First-principles data

PrCo4B (space group P6/mmm) by PBE => volume of the conventional unit cell (Z = 2) 155.2 Å³, volume per atom 12.93 Å³
cubic gallium monoarsenide by Tersoff (force field) => volume of the conventional unit cell (Z = 4) 180.6 Å³, volume per atom 22.58 Å³
calcium ruthenium arsenide CaRu6As4 (space group P-6m2) by r²SCAN => volume of the conventional unit cell (Z = 1) 168.7 Å³
silver yttrium fluoride AgYF4 (space group P4/mmm) by HSE06 => volume of the conventional unit cell 86.92 Å³, number of formula units Z 1